Simulation summary

At the GGA-PBEsol level, Cd<sub>2</sub>MgBeTeSe<sub>3</sub> (space group Cm, #8) shows an E<sub>f</sub> of -0.66 eV/atom.
At the r²SCAN+rVV10 level, a random alloy of Sn0.762W0.238S2 (space group P-3m1) shows an E<sub>f</sub> of -0.51 eV/atom.
According to r²SCAN, Mg<sub>5</sub>B<sub>2</sub> (space group R-3m, #166) has an E<sub>f</sub> of -0.07 eV/atom.
According to r²SCAN, AlHo (space group Cmcm, #63) has an E<sub>f</sub> of -0.45 eV/atom.
At the GGA-PBEsol level, AlMgBa (space group I4/mmm, #139) shows an E<sub>f</sub> of -0.13 eV/atom.
At the vdW-DF-C09 level, CaLuNi2As2 (space group P-3m1) (remark: doubtful: it includes the strain energy of another functional's geometry) shows an E<sub>f</sub> of -0.92 eV/atom.
According to r²SCAN, SrAu4In6 (space group I-42m) has an E<sub>f</sub> of -0.35 eV/atom.
According to r²SCAN+U, BaCr<sub>2</sub>P<sub>4</sub>O<sub>14</sub> (space group P-1, #2) has an E<sub>f</sub> of -2.66 eV/atom.
According to optPBE-vdW, Pb<sub>3</sub>GaPd<sub>2</sub> (space group Fmm2, #42) has an E<sub>f</sub> of -0.19 eV/atom.
According to r²SCAN, RbNaGa2H8 (space group R-3) has an E<sub>f</sub> of -0.21 eV/atom.
According to r²SCAN+rVV10, ZnCd<sub>3</sub>Te<sub>4</sub> (space group Pmm2, #25) has an E<sub>f</sub> of -0.51 eV/atom.
At the BEEF-vdW level, ZrNbGe (space group I4/mmm) (remark: doubtful: it includes the strain energy of another functional's geometry) shows an E<sub>f</sub> of -0.68 eV/atom.
According to GGA-PBEsol, AlMn<sub>3</sub>Nb<sub>2</sub> (space group P4/mmm, #123) has an E<sub>f</sub> of -0.16 eV/atom.
At the r²SCAN level, K<sub>2</sub>BrClF<sub>8</sub> (space group Immm, #71) shows an E<sub>f</sub> of -1.62 eV/atom.
At the r²SCAN level, IrYB<sub>4</sub> (space group I4/mmm, #139) shows an E<sub>f</sub> of -0.70 eV/atom.
According to r²SCAN, Zr<sub>4</sub>HgC<sub>2</sub>Bi (space group P-6m2, #187) has an E<sub>f</sub> of -0.77 eV/atom.
At the r²SCAN level, ZnSc<sub>3</sub>C (space group Imma, #74) shows an E<sub>f</sub> of -0.53 eV/atom.
According to r²SCAN, NdS<sub>2</sub> (space group P4/nmm, #129) has an E<sub>f</sub> of -1.93 eV/atom. When NdS2 (phase not stated) is measured, the formation enthalpy is -138.8 kcal/mol, or -2.006 eV/atom (298 K).
According to r²SCAN, La5CuTi2O7S5 (space group Pnma) has an E<sub>f</sub> of -3.00 eV/atom.
According to r²SCAN, Al<sub>7</sub>Ag<sub>6</sub>O<sub>12</sub> (space group P-31m, #162) has an E<sub>f</sub> of -2.29 eV/atom.
According to HSE, MgAl2S4 (space group I-4) has an E<sub>f</sub> of -1.32 eV/atom.
At the r²SCAN+D4 level, Zn<sub>4</sub>Hg<sub>4</sub>Se<sub>5</sub>S<sub>3</sub> (space group P1, #1) (remark: doubtful: it includes the strain energy of another functional's geometry) shows an E<sub>f</sub> of -0.57 eV/atom.
At the PET-OMAD-S (machine-learned potential) level, K2S (space group Fm-3m) shows an E<sub>f</sub> of -1.09 eV/atom. When it is measured, the formation enthalpy is -88 kcal/mol (298 K).
According to r²SCAN, MoTa<sub>2</sub>Cd (space group P4/mmm, #123) has an E<sub>f</sub> of 0.09 eV/atom.